Calculated properties

| compound | space group | case | method | remark | result |
|---|---|---|---|---|---|
| GdCrTeO6 | P-31c | at 300 K | r2SCAN+U | - | a-axis phonon thermal conductivity κph 11 W m⁻¹ K⁻¹; lattice thermal conductivity along the b axis 11 W m⁻¹ K⁻¹; LTC along the c-axis 8.9 W m⁻¹ K⁻¹ |
| SbO2F | C2/c | at 300 K | r2SCAN | - | a-axis phonon thermal conductivity κph 18 W m⁻¹ K⁻¹; lattice thermal conductivity along the b axis 17 W m⁻¹ K⁻¹; LTC along the c-axis 27 W m⁻¹ K⁻¹ |
| SrLaCrO4 | I4mm, #107 | for T = 300 K | r2SCAN+U | - | κL 6.0 W m⁻¹ K⁻¹; lattice contribution to thermal conductivity in the isotopically pure limit 6.0 W m⁻¹ K⁻¹; lattice thermal conductivity κL for 100 nm grains 4.0 W m⁻¹ K⁻¹; thermal diffusivity of the lattice 2.4 mm²/s; isochoric heat capacity Cv 2.54 MJ/(m³ K); heat-capacity-weighted anharmonic linewidth-to-frequency ratio in percent 3.0 |
| Ta3N5 | Cmcm | at 600 K | r2SCAN | - | a-axis phonon thermal conductivity κph 8.0 W m⁻¹ K⁻¹; lattice thermal conductivity along the b axis 5.3 W m⁻¹ K⁻¹; LTC along the c-axis 6.6 W m⁻¹ K⁻¹ |
| AgCo2F6 | P-1, #2 | for T = 300 K | r2SCAN+U | - | a-axis phonon thermal conductivity κph 2.4 W m⁻¹ K⁻¹; lattice thermal conductivity along the b axis 3.6 W m⁻¹ K⁻¹; LTC along the c-axis 3.9 W m⁻¹ K⁻¹ |
| CsCr5Se8 | C2/m | at 600 K | r2SCAN | - | κL 1.7 W m⁻¹ K⁻¹; lattice contribution to thermal conductivity in the isotopically pure limit 1.7 W m⁻¹ K⁻¹; lattice thermal conductivity κL for 100 nm grains 1.4 W m⁻¹ K⁻¹; thermal diffusivity of the lattice 0.95 mm²/s; isochoric heat capacity Cv 1.82 MJ/(m³ K); heat-capacity-weighted anharmonic linewidth-to-frequency ratio in percent 2.7 |
| KGeON | Pca21, #29 | for T = 300 K | r2SCAN | - | a-axis phonon thermal conductivity κph 4.5 W m⁻¹ K⁻¹; lattice thermal conductivity along the b axis 1.8 W m⁻¹ K⁻¹; LTC along the c-axis 6.0 W m⁻¹ K⁻¹ |
| Ba2SrSi6O12N2 | P-3 | at 300 K | r2SCAN | - | a-axis phonon thermal conductivity κph 3.3 W m⁻¹ K⁻¹; lattice thermal conductivity along the b axis 3.3 W m⁻¹ K⁻¹; LTC along the c-axis 1.9 W m⁻¹ K⁻¹ |
| Ag2MgSnS4 | I-4, #82 | for T = 300 K | r2SCAN | - | a-axis phonon thermal conductivity κph 0.75 W m⁻¹ K⁻¹; lattice thermal conductivity along the b axis 0.75 W m⁻¹ K⁻¹; LTC along the c-axis 0.71 W m⁻¹ K⁻¹ |
| BeP2N4 | R-3 | at 600 K | r2SCAN | - | a-axis phonon thermal conductivity κph 28 W m⁻¹ K⁻¹; lattice thermal conductivity along the b axis 28 W m⁻¹ K⁻¹; LTC along the c-axis 44 W m⁻¹ K⁻¹ |
| CaBe2P2 | P-3m1, #164 | for T = 600 K | r2SCAN | - | a-axis phonon thermal conductivity κph 12 W m⁻¹ K⁻¹; lattice thermal conductivity along the b axis 12 W m⁻¹ K⁻¹; LTC along the c-axis 7.7 W m⁻¹ K⁻¹ |
| ZrIrSb | F-43m, #216 | for T = 600 K | r2SCAN | - | κL 9.2 W m⁻¹ K⁻¹; lattice contribution to thermal conductivity in the isotopically pure limit 9.4 W m⁻¹ K⁻¹; lattice thermal conductivity κL for 100 nm grains 6.5 W m⁻¹ K⁻¹; thermal diffusivity of the lattice 4.8 mm²/s; isochoric heat capacity Cv 1.93 MJ/(m³ K); heat-capacity-weighted anharmonic linewidth-to-frequency ratio in percent 0.69 |
| In4Se3S | P63mc | at 300 K | r2SCAN+rVV10 | - | κL 7.6 W m⁻¹ K⁻¹; lattice contribution to thermal conductivity in the isotopically pure limit 7.8 W m⁻¹ K⁻¹; lattice thermal conductivity κL for 100 nm grains 4.2 W m⁻¹ K⁻¹; thermal diffusivity of the lattice 5.6 mm²/s; isochoric heat capacity Cv 1.37 MJ/(m³ K); heat-capacity-weighted anharmonic linewidth-to-frequency ratio in percent 0.81 |
| MgV4O10 | Amm2 | at 300 K | r2SCAN+U | - | κL 2.9 W m⁻¹ K⁻¹; lattice contribution to thermal conductivity in the isotopically pure limit 2.9 W m⁻¹ K⁻¹; lattice thermal conductivity κL for 100 nm grains 2.4 W m⁻¹ K⁻¹; thermal diffusivity of the lattice 1.3 mm²/s; isochoric heat capacity Cv 2.21 MJ/(m³ K); heat-capacity-weighted anharmonic linewidth-to-frequency ratio in percent 4.0 |
| PtAlCrO6 | P42nm, #102 | for T = 300 K | r2SCAN | metallic, and in good metals electrons carry most of the heat; the lattice part leaves out scattering by electrons, so may be too high | κL 31 W m⁻¹ K⁻¹; lattice contribution to thermal conductivity in the isotopically pure limit 32 W m⁻¹ K⁻¹; lattice thermal conductivity κL for 100 nm grains 14 W m⁻¹ K⁻¹; thermal diffusivity of the lattice 11 mm²/s; isochoric heat capacity Cv 2.96 MJ/(m³ K); heat-capacity-weighted anharmonic linewidth-to-frequency ratio in percent 0.69 |
| Y3In3ZrTe8 | R-3m, #166 | for T = 300 K | r2SCAN+rVV10 | metallic, and in good metals electrons carry most of the heat; the lattice part leaves out scattering by electrons, so may be too high | a-axis phonon thermal conductivity κph 1.3 W m⁻¹ K⁻¹; lattice thermal conductivity along the b axis 1.3 W m⁻¹ K⁻¹; LTC along the c-axis 0.80 W m⁻¹ K⁻¹ |